DFT results

According to r2SCAN+rVV10, (C4H6O4)(CH4ON2) (P-1, triclinic) has a magnetization M of 0.00 μ_B/atom.
At the r2SCAN+U level, Cr2F7 (Imma, orthorhombic) shows a magnetization M of 0.00 μ_B/atom.
At the DFT-HSE06 level, Sr2Mn2OTe2F2 (I4/mmm, tetragonal) (-1.5% strain along the [110] axis, no transverse cell relaxation) shows a magnetization M of 0.00 μ_B/atom.
According to DFT-r2SCAN, Ni5As (Cmmm, orthorhombic) has a magnetization M of 0.34 μ_B/atom.
At the DFT-PBEsol level, a (010) slab of double perovskite MgNd2TiO6 (8.4 Å thick film) shows a magnetization M of 0.60 μ_B/atom.
According to r2SCAN+rVV10, ScAg3Sb2 (P4/nmm, tetragonal) has a magnetization M of 0.00 μ_B/atom.
At the r2SCAN+rVV10 level, RbAg2TaTe4 (I-42m, tetragonal) shows a magnetization M of 0.00 μ_B/atom.
At the r2SCAN+rVV10 level, ZrCuSn (P63mc, hexagonal) shows a magnetization M of 0.00 μ_B/atom.